{"formula": "glassy Al-doped Ta2O5 (18 cation % Al)", "xc": "r2SCAN+rVV10", "remark": "a learned potential made the glass", "phonon heat capacity Cv(500 K) in the harmonic approximation [J/g·K]": 0.378, "phonon heat capacity Cv(600 K) in the harmonic approximation [J/g·K]": 0.393}
{"formula": "ordered AlAs0.6Sb0.4", "sg": "#44", "case": "+2% (001) biaxial strain", "xc": "PET-MAD-S 1.6 (machine-learned potential)", "average lattice thermal conductivity at 300 K [W/mK]": 30.70, "average lattice thermal conductivity of the isotopically pure crystal at 300 K [W/mK]": 31.17}
{"formula": "Mg2(BO3)F", "sg": "#62", "case": "Be dopant on a B site", "xc": "r2SCAN with HSE06 band edges", "full width at half maximum of the emission band at 300 K for electron capture at charge 0 [eV]": 0.81}
{"formula": "Rb2CaEuBi2", "sg": "#115", "xc": "r2SCAN+U", "mean Eu spin moment together with the spin it induces in its surroundings [Bohr magnetons]": 6.97}
{"formula": "CaMgGe2O6", "sg": "C2/c", "case": "Mg vacancy", "xc": "DD-RSH-CAM", "remark": "further charges may be stable", "E(+2/-1) - E_VBM [eV]": 3.11, "E_CBM - E(+2/-1) [eV]": 4.05, "E(-1/-2) - E_VBM [eV]": 3.20, "E_CBM - E(-1/-2) [eV]": 3.95}
{"formula": "Mg8InGa2", "sg": "#12", "xc": "DFT-r2SCAN", "In 5s partial density of states at the Fermi level per eV per In atom": 0.049, "In 5p partial density of states at the Fermi level per eV per In atom": 0.58, "Ga 4s partial density of states at the Fermi level per eV per Ga atom": 0.044, "Ga 4p partial density of states at the Fermi level per eV per Ga atom": 0.46}
{"formula": "ordered YNbGe0.5Si0.5", "sg": "#99", "xc": "DFT-r2SCAN", "mean Bader effective charge QB of Y [e]": 1.51, "mean Bader effective charge QB of Nb [e]": 0.43, "mean Bader effective charge QB of Ge [e]": -1.92, "mean Bader effective charge QB of Si [e]": -1.96}
{"formula": "CuFeAlO4", "sg": "#91", "case": "at 300 kelvin", "xc": "r2SCAN+U", "wavenumber below which vibrational modes carry 50% of the heat current [cm-1]": 54, "wavenumber below which vibrational modes carry 90% of the heat current [cm-1]": 194}
{"formula": "Sr2GaSbO6", "sg": "I4/m", "case": "Fe on Ga's site", "xc": "r2SCAN with HSE06 band edges", "number of unpaired electrons (q = +2)": 3, "number of unpaired electrons (q = +1)": 4, "number of unpaired electrons (q = 0)": 5}
{"formula": "Ti4CuGa", "sg": "#65", "xc": "DFT-r2SCAN", "per-atom electron population of the occupied Ti(3d) states": 2.9, "centre of gravity of the occupied Ti 3d states with respect to the Fermi energy [eV]": -1.42, "per-atom electron population of the occupied Cu(3d) states": 9.7, "centre of gravity of the occupied Cu 3d states with respect to the Fermi energy [eV]": -3.32, "per-atom electron population of the occupied Ga(4s) states": 1.3, "centre of gravity of the occupied Ga 4s states with respect to the Fermi energy [eV]": -6.83}
{"formula": "ZnTe", "case": "Mo interstitial defect", "xc": "r2SCAN+rVV10 with HSE06 band edges", "PL FWHM (300 K, hole capture, initial charge 0) [eV]": 0.24}
{"formula": "FeIr2Zn", "sg": "#12", "xc": "DFT-r2SCAN", "m(Fe) [Bohr magnetons]": 3.22, "m(Ir) [Bohr magnetons]": 0.34}